Calculated properties

* monoclinic CaSbO2I [P21/m]: r²SCAN+rVV10 volume of the conventional unit cell 218.0 Å³, number of formula units Z 2, volume per atom 21.80 Å³
* omega-phase titanium: MACE-MPA-0 (machine-learned potential) volume of the conventional unit cell (3 atoms) 51.01 Å³, volume per atom 17.00 Å³
* monoclinic bismuth zinc titanate (Bi2ZnTiO6) [Cm]: r²SCAN+D4 volume of the conventional unit cell (Z = 2) 323.8 Å³
* hexagonal Hf3Sn [P63/mmc]: r2SCAN volume of the conventional unit cell 171.7 Å³, number of atoms in the cell 8, volume per atom 21.46 Å³
* rhombohedral K2NaYI6 [R3]: r2SCAN volume of the conventional unit cell (hexagonal axes) 1313 Å³, number of atoms in the cell 30
* tetragonal Sc4TaN5 [I4/m]: r2SCAN volume of the conventional unit cell 221.0 Å³, number of formula units Z 2
* hexagonal Mn2PI [P-6m2]: PET-OMat-S (machine-learned potential) (remark: not the ground state) volume of the conventional unit cell 77.18 Å³, number of formula units Z 1
* cubic Al4SbAs3 [P-43m]: PBEsol volume of the conventional unit cell 200.6 Å³, number of formula units Z 1, volume per atom 25.07 Å³
* monoclinic InZrSbO6 [P21]: r²SCAN+rVV10 volume of the conventional unit cell 439.9 Å³, number of formula units Z 4
* orthorhombic SrGa2Al [Pnma]: r2SCAN volume of the conventional unit cell 365.1 Å³, number of atoms in the cell 16, volume per atom 22.82 Å³
* hexagonal BaCu [P63/mmc]: MACE-MPA-0 (machine-learned potential) volume of the conventional unit cell 296.2 Å³, number of formula units Z 4
* rhombohedral CaHgF6 [R-3]: r2SCAN volume of the conventional unit cell (hexagonal axes, 24 atoms) 370.6 Å³
* half-Heusler MgPtSb [F-43m]: revTPSS volume of the conventional unit cell 247.5 Å³, number of formula units Z 4, volume per atom 20.62 Å³
* trigonal BaMg2P2 [P-3m1]: LDA volume of the conventional unit cell (5 atoms) 120.8 Å³
* tetragonal Pb2HfTiO6 [P4/mmm]: SevenNet-l3i5 (machine-learned potential) volume of the conventional unit cell 134.2 Å³, number of formula units Z 1
* orthorhombic NaBi(CO3)2 [I222]: r2SCAN volume of the conventional unit cell (40 atoms) 692.4 Å³
* cubic La3Hg3Bi4 [I-43d]: r2SCAN volume of the conventional unit cell 1229 Å³, number of formula units Z 4
* cubic Co3CuO [Pm-3m]: PBEsol volume of the conventional unit cell (Z = 1) 50.91 Å³
* rhombohedral Zr2Pt2GeSi [R3m]: PET-OMat-S (machine-learned potential) volume of the conventional unit cell (hexagonal axes, 18 atoms) 351.4 Å³, volume per atom 19.52 Å³
* Mn2Fe2SiP [P21/m]: r2SCAN volume of the conventional unit cell (12 atoms) 143.4 Å³
* ZrMoO6 [Pmm2]: PBEsol volume of the conventional unit cell (Z = 1) 123.7 Å³
* orthorhombic Co6CdHg2Si3 [Cmmm]: r2SCAN volume of the conventional unit cell (24 atoms) 300.8 Å³, volume per atom 12.53 Å³
* LaPt3Ge [P4mm]: PET-OMat-S (machine-learned potential) volume of the conventional unit cell 98.49 Å³, number of atoms in the cell 5
* monoclinic BaSrBiSbO6 [Cm]: HSE06 volume of the conventional unit cell 304.0 Å³, number of formula units Z 2, volume per atom 15.20 Å³
* trigonal ScCuSe2 [P3m1]: vdW-DF2 volume of the conventional unit cell 93.35 Å³, number of atoms in the cell 4, volume per atom 23.34 Å³
* hexagonal LuRh3In2 [P6/mmm]: r2SCAN volume of the conventional unit cell (Z = 1) 114.3 Å³, volume per atom 19.05 Å³
* rhombohedral NbTaC2 [R-3m]: PBEsol volume of the conventional unit cell (hexagonal axes, 12 atoms) 131.9 Å³
* tetragonal LaZn11 [I41/amd]: r2SCAN volume of the conventional unit cell (48 atoms) 755.5 Å³
* Mg5Cu2Ga5 [C2/m]: r2SCAN volume of the conventional unit cell 422.2 Å³, number of formula units Z 2
* ZrRu6Ge3Si3 [P-6m2]: PET-OMat-S (machine-learned potential) volume of the conventional unit cell (Z = 1) 198.1 Å³
* tetragonal La2TiScO6 [P4/mmm]: PET-OMat-S (machine-learned potential) volume of the conventional unit cell 129.7 Å³, number of formula units Z 1
* AuCu2PSe4 [I-42m]: PET-MAD-S 1.6+D3(BJ) (machine-learned potential) volume of the conventional unit cell (Z = 2) 338.5 Å³